First-principles data

Task: estimate the GGA-PBE result for CrMnSe$_{2}$ (P$\bar{3}$m1) (remark: not the ground state).
Answer: total magnetic moment 7.53 μB/formula unit

Task: estimate the r²SCAN result for Hf$_{3}$Al (P6$_{3}$/mmc).
Answer: total magnetic moment 0.00 μB/formula unit

Q: What does r²SCAN give for Ag2HgI4 (P-42m)?
A: The total magnetic moment is 0.00 μB/formula unit.

Q: What does r²SCAN give for Sn$_{2}$NiF$_{6}$ (P$\bar{3}$) (remark: other calculations of this phase find no net moment)?
A: The total magnetic moment is 2.00 μB/formula unit.

Task: estimate the r²SCAN result for ScIrO$_{4}$ (P2$_{1}$/c).
Answer: total magnetic moment 0.00 μB/formula unit

Task: estimate the r2SCAN+rVV10 result for thallium tin trichloride (TlSnCl$_{3}$) (Cc).
Answer: total magnetic moment 0.00 μB/formula unit

Task: estimate the vdW-DF-cx result for L12 Ni$_{3}$Fe.
Answer: total magnetic moment 4.77 μB/formula unit

Task: estimate the r2SCAN+rVV10 result for Sr$_{3}$Mg$_{2}$Sb$_{4}$ (C2/m).
Answer: total magnetic moment 0.00 μB/formula unit

Task: estimate the r2SCAN+rVV10 result for NaAgAs$_{2}$Te$_{4}$ (C2/m).
Answer: total magnetic moment 0.00 μB/formula unit

Task: estimate the r2SCAN+rVV10 result for BeNiF6 (P21/c).
Answer: total magnetic moment 0.00 μB/formula unit

Task: estimate the PBE+U result for CsCoHfO$_{4}$ (Imm2).
Answer: total magnetic moment 0.00 μB/formula unit

Q: What does PBEsol+SOC give for thortveitite-type manganese pyroarsenate (remark: not the ground state)?
A: The total magnetic moment is 10.00 μB/formula unit.

Task: estimate the r²SCAN result for Co$_{7}$Ga$_{3}$ (C2/m).
Answer: total magnetic moment 10.79 μB/formula unit

Task: estimate the RS-DDH result for CrAlF6 (R-3).
Answer: total magnetic moment 3.00 μB/formula unit

Task: estimate the r2SCAN+rVV10 result for LiAc2USe6 (#146).
Answer: total magnetic moment 0.00 μB/formula unit

Q: What does GGA-PBEsol give for VMo$_{2}$O$_{8}$ (P$\bar{3}$m1) (remark: another spin order may be lower)?
A: The total magnetic moment is 0.99 μB/formula unit.

Q: What does r2SCAN+U+rVV10 give for Ba3VO5 (I4/mcm) (remark: the magnetic order is undecided)?
A: The total magnetic moment is 0.00 μB/formula unit.

Q: What does r2SCAN+U give for CoMoF5 (P-1)?
A: The total magnetic moment is 0.00 μB/formula unit.

Q: What does r2SCAN+rVV10 give for Rb$_{3}$SbTe$_{4}$ (I$\bar{4}$3m)?
A: The total magnetic moment is 0.00 μB/formula unit.

Task: estimate the r2SCAN+rVV10 result for Mn$_{3}$Cr$_{2}$S$_{8}$ (Imm2).
Answer: total magnetic moment 7.01 μB/formula unit

Q: What does r²SCAN give for Ti$_{7}$Fe$_{9}$Al$_{2}$ (P$\bar{3}$1m)?
A: The total magnetic moment is 0.00 μB/formula unit.

Q: What does r²SCAN give for Rb$_{2}$Cd$_{3}$NiF$_{10}$ (P$\bar{1}$) (remark: another spin order may be lower)?
A: The total magnetic moment is 2.00 μB/formula unit.

Task: estimate the r²SCAN result for ZrSiO4 (I41/amd).
Answer: total magnetic moment 0.00 μB/formula unit

Q: What does r²SCAN give for ScMn$_{2}$Si$_{2}$ (I4/mmm) (remark: other calculations of this phase find no net moment)?
A: The total magnetic moment is 4.45 μB/formula unit.

Q: What does r2SCAN+U give for Na$_{2}$LiFeF$_{6}$ (Fm$\bar{3}$m)?
A: The total magnetic moment is 0.00 μB/formula unit.

Task: estimate the r²SCAN result for Cu$_{6}$VWSe$_{8}$ (F$\bar{4}$3m).
Answer: total magnetic moment 1.00 μB/formula unit

Task: estimate the r²SCAN result for KFeO(SO4) (Cc).
Answer: total magnetic moment 0.00 μB/formula unit

Q: What does r2SCANh give for Zn$_{3}$NiO$_{4}$ (Cmmm) (remark: not the ground state)?
A: The total magnetic moment is 2.0 μB/formula unit.

Task: estimate the r²SCAN result for ZrRhB (P6$_{3}$/mmc).
Answer: total magnetic moment 0.00 μB/formula unit

Task: estimate the EV93 result for TiCr2O6 (P-31m) (remark: another spin order may be lower).
Answer: total magnetic moment 4.00 μB/formula unit

Q: What does GGA-PBEsol give for TaVC2 (Pmm2)?
A: The total magnetic moment is 0.00 μB/formula unit.

Q: What does r2SCAN+rVV10 give for Cs2PdI2Cl4 (#139)?
A: The total magnetic moment is 0.00 μB/formula unit.